First-principles data

DFT (r2SCAN) run on TaMo₅ in P2/m, under uniaxial strain of +2% in the [100] direction, other dimensions fixed (remark: without LO-TO splitting) finished: top zone-centre optical mode = 270 cm^-1
DFT (r2SCAN) run on VPd in P4/mmm finished: volume scaling exponent of the magnetic moment = 2.89, K = 144 GPa
DFT-PBEsol run on Ga₂AlAsS₃ in Cm finished: formation energy from the elements = -0.67 eV atom⁻¹
DFT (r2SCAN) run on Y₂Rh₄ZnGe₃ in P4̄m2 finished: L* = 77, a* (CIELAB colour) = -3, color parameter b* = 3, CIELAB chroma C* = 4
r²SCAN+U+rVV10 run on Tl3Mn2SnBr9 in P-3m1 finished: DOS effective mass md* of the conduction band = 0.35 m_e, CB effective density of states at room temperature = 5.1e+18 cm⁻³, separation between the lowest conduction band and the next one of the same spin = 0.30 eV, effective hole mass = 1.7 m_e, m*_DOS,h = 2.5 m_e, effective density of states for holes at room temperature = 9.9e+19 cm⁻³
DFT (r2SCAN) run on Co5ZnAl4 in P4/mmm finished: mean Bader atomic volume of cobalt = 16.6 Å^3, mean Bader atomic volume of zinc = 11.2 Å^3, mean Bader atomic volume of aluminum = 5.0 Å^3
DFT (r2SCAN) run on Hf₃Zr₃FeTe₂ in P6̄2m finished: μ_0M_s = 0.090 T, spin polarisation P(EF) = -7 %
r²SCANh run on Ga5P2As2Sb in R3m finished: calculated minimum direct energy gap = 0.661 eV
r²SCAN+rVV10 run on Ge2Se3 in R-3m finished: formation energy from the elements = -0.20 eV atom⁻¹
hybrid DFT (HSE06) run on (112̄0)-oriented Sc₄PtNi₃ surface in R3̄m, 6.7 Å thick film finished: calculated E_gap = 0.00 eV
r²SCAN+rVV10 run on BaBiAlSe₄ in P2₁/m finished: mean Bader atomic volume of barium = 28.0 Å^3, mean Bader atomic volume of bismuth = 24.1 Å^3, mean Bader atomic volume of aluminum = 5.6 Å^3, mean Bader atomic volume of selenium = 35.9 Å^3
DFT (r2SCAN) run on AcMnPtO₆ in P312 finished: absolute local spin moment on Mn including SOC = 2.41 μB, absolute local spin moment on Pt including SOC = 0.23 μB, total ms (with SOC) = 2.13 μB per formula unit
DFT (r2SCAN) run on melt-quenched amorphous La₄₀O₆₀, Cl_{O} center, site-averaged (remark: the same calculation in HSE06 failed its lab check; a learned potential made the glass) finished: charge-state transition level (+/0) referenced to the VBM = 3.33 eV, charge-state transition level (0/-) referenced to the VBM = 3.60 eV
hybrid DFT (HSE06) run on TaNbSiC3 in P3m1, on the lattice of TaCrSiC3 finished: calculated E_gap = 0.00 eV
r²SCAN shifted to the HSE06 gap run on CdCrO₄ in C2/m finished: absorption threshold for vertical transitions at α = 1 μm⁻¹ = 3.95 eV, calculated onset energy in excess of the band gap Eg = 0.19 eV, absorption threshold for vertical transitions at α = 10 μm⁻¹ = 4.06 eV, α at 589 nm (direct transitions only) = 0.00 per μm, photovoltaic efficiency limit of a 0.5 μm film from direct optical transitions = 0.1 %
hybrid DFT (HSE06) run on SbGa₃Se₄Te₂ in Cm, +1.6% uniaxial strain parallel to [100] finished: calculated minimum direct energy gap = 1.836 eV
DFT (r2SCAN) run on Zr₂V₃Ru in P6₃/mmc finished: C11 = 247 GPa, C12 = 107 GPa, C13 = 122 GPa, C33 = 262 GPa, C44 = 26.9 GPa
DFT (r2SCAN) run on Ba₅Pd₂Sn in I4/mcm finished: μ_0M_s = 0.016 T, spin polarisation P(EF) = -14 %
TPSSh run on CuCNTe in P6₃mc finished: energy at which optical absorption first reaches 10 per micrometre = 3.602 eV, power reflection coefficient at 589 nm = 16.80 %, refractive index at 589 nm = 2.389, imaginary refractive index (589 nm) = 0.000, refractive index at 193 nm = 1.527, imaginary refractive index (193 nm) = 1.116
r²SCAN+U run on NiFe₂SiO₆ in Pnma finished: magnetic moment = 0.00 μB/atom
r²SCAN+rVV10 run on Ba₃Pd₄Bi₄ in Immm finished: Fermi-level DOS including spin-orbit effects = 0.44 per eV per atom
r²SCAN+rVV10 run on C₈H₁₂CdN₈O₄ in P2₁/c finished: electron effective mass me* at 2° from a = 1.8 m_e, me* at 2° from the ab-plane normal = 7.2 m_e, me* along b = 22 m_e
DFT (r2SCAN) run on Ba₃LuB₉O₁₈ in P6₃/m finished: avg. Bader charge (Ba) = 1.70 e, avg. Bader charge (Lu) = 2.30 e, avg. Bader charge (B) = 2.41 e, avg. Bader charge (O) = -1.62 e
DFT (LDA) run on SnGeS3 in P21/c, sheet, 2 layers finished: cleaving energy = 0.35 J/m2